compound, symmetry, theory, result
antifluorite Li₂Se, -, vdW-DF-cx, volume of the unit cell 216.2 Å³; number of atoms in the cell 12
rock-salt YAs, Fm-3m, r2SCAN meta-GGA, volume of the unit cell (Z = 4) 197.7 Å³
BeNaP, "P4/nmm, No. 129", HSE06 hybrid DFT, volume of the unit cell (Z = 2) 93.73 Å³; volume per atom 15.62 Å³
Mn₄Pt₄CoFe₃, "Pmm2, No. 25", PET-OMat-S (machine-learned potential), volume of the unit cell 160.0 Å³; number of formula units Z 1
PdCo₂Pt, "P4mm, No. 99", PET-OMat-S (machine-learned potential), volume of the unit cell 53.07 Å³; number of formula units Z 1
In₉Al₃Ru₄, "P1, No. 1", r²SCAN+D3(BJ)-ATM, volume of the unit cell 332.8 Å³; number of atoms in the cell 16
PbSn₃Rh₂, "Fmm2, No. 42", PET-OMat-S (machine-learned potential), volume of the unit cell 501.0 Å³; number of formula units Z 4
Hf4ZrZn, P4/mmm, r2SCAN meta-GGA, volume of the unit cell (Z = 1) 127.0 Å³
ZrPdGe, Pnma, r2SCAN meta-GGA, volume of the unit cell 205.6 Å³; number of atoms in the cell 12; volume per atom 17.13 Å³
ZnPbSSe, "P3m1, No. 156", MACE-MPA-0+D3(BJ) (machine-learned potential), volume of the unit cell 201.8 Å³; number of formula units Z 2; volume per atom 25.22 Å³
Cs2Li2TiSe4, C222, HSE06 hybrid DFT, volume of the unit cell 557.9 Å³; number of formula units Z 2; volume per atom 30.99 Å³
InBP₂, "R3, No. 146", DFT-LDA, "volume of the unit cell (hexagonal axes, 36 atoms) 696.8 Å³; volume per atom 19.35 Å³"
GeO, "P4/nmm, No. 129", r²SCAN+rVV10, volume of the unit cell 56.06 Å³; number of atoms in the cell 4
Ir₇Ta₂B, "C2/m, No. 12", DFT (PBE), volume of the unit cell (40 atoms) 570.4 Å³; volume per atom 14.26 Å³
Fe₃Li₂SbO₈, "P6₃mc, No. 186", r²SCAN+U, volume of the unit cell (Z = 2) 294.0 Å³
In4Se, I4/m, r²SCAN+rVV10, volume of the unit cell (Z = 2) 254.3 Å³; volume per atom 25.43 Å³
Au6In2Ag, C2/m, SevenNet-l3i5 (machine-learned potential), volume of the unit cell (18 atoms) 347.8 Å³
Sn₄Ni₃Fe, "P3̄m1, No. 164", r2SCAN meta-GGA, volume of the unit cell (Z = 1) 140.3 Å³; volume per atom 17.54 Å³
Rb2InBiI6, Fm-3m, r2SCAN meta-GGA, volume of the unit cell 1970 Å³; number of atoms in the cell 40; volume per atom 49.26 Å³
Al₂CTe, "R3m, No. 160", DFT (PBEsol), volume of the unit cell (hexagonal axes) 227.4 Å³; number of formula units Z 3
Ga₃Ni₂, "P3̄m1, No. 164", r2SCAN meta-GGA, volume of the unit cell 67.95 Å³; number of atoms in the cell 5; volume per atom 13.59 Å³
CaBaK₂Sb₂, "Pmc2₁, No. 26", r²SCAN+rVV10, volume of the unit cell 461.3 Å³; number of formula units Z 2; volume per atom 38.44 Å³
Y₂Ge₂O₇, "P4₁2₁2, No. 92", HSE06 hybrid DFT, volume of the unit cell 575.1 Å³; number of formula units Z 4
TiNa₂TeO₆, "R3, No. 146", DFT (PBEsol), volume of the unit cell (hexagonal axes) 374.3 Å³; number of formula units Z 3
Fe₂FrCl₈, "C2/m, No. 12", r²SCAN+U+rVV10, volume of the unit cell (22 atoms) 678.3 Å³
MoTaO₄, "P2₁/c, No. 14", PET-OMat-S (machine-learned potential), volume of the unit cell (12 atoms) 136.3 Å³; volume per atom 11.36 Å³
Au₁₄AgPt, "Amm2, No. 38", r2SCAN meta-GGA, volume of the unit cell (Z = 2) 555.8 Å³; volume per atom 17.37 Å³
SnNi₆Sr₂, "C2/m, No. 12", r²SCAN+rVV10, volume of the unit cell 296.8 Å³; number of formula units Z 2; volume per atom 16.49 Å³
Ir₂CoCr, "P4/mmm, No. 123", DFT (PBEsol), volume of the unit cell (Z = 1) 49.78 Å³; volume per atom 12.45 Å³
B19 PtTi, -, EAM (force field), volume of the unit cell (Z = 2) 64.88 Å³
SnSiGe₂O₈, "P2, No. 3", SevenNet-l3i5 (machine-learned potential), volume of the unit cell (12 atoms) 117.1 Å³
CuPS, Pnma, PET-OMAD-S (machine-learned potential), volume of the unit cell 202.5 Å³; number of formula units Z 4; volume per atom 16.88 Å³